Calculated properties

| Compound | Space group | Theory | Result |
|---|---|---|---|
| SiC | P63/mmc | non-SCC DFTB (tight binding) | cell volume V (Z = 2) 46.02 Å³ |
| Sm3ThP4 | Cmmm | r2SCAN | cell volume V 395.5 Å³; number of atoms in the cell 16; volume per atom 24.72 Å³ |